BaMn(PO4)F2 (P21/c); HSE06; sizes of the largest moments within atomic spheres (Mn): 3.32 μB